{"compound": "HgInBr", "space_group": "No. 129", "method": "r2SCAN+rVV10", "colour parameter L*": 66, "color coordinate a*": 1, "b* (CIELAB color)": -3, "colour coordinate C* (CIELAB)": 3}
{"compound": "Ba4BiAsO8", "space_group": "Cmmm", "system": "-1.5% uniaxial strain along [100]", "method": "HSE06", "computed Eg [eV]": 2.8}
{"compound": "Pd14InGa", "space_group": "No. 123", "method": "r2SCAN", "number of electrons in occupied 4d states per Pd atom": 9.3, "normalized first moment of the occupied Pd 4d projected density of states about EF [eV]": -2.53, "number of electrons in occupied 5s states per In atom": 1.1, "normalized first moment of the occupied In 5s projected density of states about EF [eV]": -6.44, "number of electrons in occupied 5p states per In atom": 1.9, "normalized first moment of the occupied In 5p projected density of states about EF [eV]": -3.84}
{"compound": "Sr2AuN", "space_group": "No. 166", "method": "r2SCAN", "Pugh's ratio B/G": 1.84, "longitudinal wave velocity [km/s]": 3.54, "transverse acoustic velocity [km/s]": 1.99, "average acoustic velocity [km/s]": 2.21, "Debye temp. [K]": 228, "minimum lattice thermal conductivity κ_min [W m⁻¹ K⁻¹]": 0.50}
{"compound": "K2(NO3)(N3)", "space_group": "No. 31", "method": "HSE06", "computed Eg [eV]": 4.3}
{"compound": "C", "space_group": "Fd-3m", "system": "Ga migration by the vacancy mechanism, diamond-cubic, on C's site, paired with a vacancy of C, charge -2, unpaired electrons: 1", "method": "HSE06", "remark": "r2SCAN's barrier changed by -0.39 eV from the smaller supercell to the larger, so it may not be converged in the cell's size", "migration barrier for 3D percolation [eV]": 8.38, "highest transition state energy for dopant hopping [eV]": 8.38}
{"compound": "NaLiMgS2", "space_group": "P3m1", "method": "AFQMC on cohesion (against r2SCAN+rVV10)", "change in cohesive energy on going from DFT to auxiliary-field QMC [eV/atom]": -0.05}
{"compound": "AuInSe2", "space_group": "No. 5", "method": "r2SCAN+rVV10", "cell volume per atom [Å³ per atom]": 26}
{"compound": "TaNO", "space_group": "C2/m", "system": "+1.6% biaxial strain in the (100) plane, other dimensions held", "method": "r2SCAN", "remark": "doubtful", "reciprocal of the direction-averaged inverse hole effective mass [mₑ]": 1.288}
{"compound": "Y2Au2In", "space_group": "No. 127", "method": "r2SCAN", "imaginary part of the interband dielectric function at 3 eV": 14, "imaginary part of the interband dielectric function at 5 eV": 5.6}
{"compound": "Ga2TeS2", "space_group": "I41md", "method": "r2SCAN", "cell volume per atom [Å³ per atom]": 26}
{"compound": "KAcS2", "space_group": "No. 166", "method": "r2SCAN+rVV10", "occupied S 3p band centre relative to the VBM [eV]": -0.78}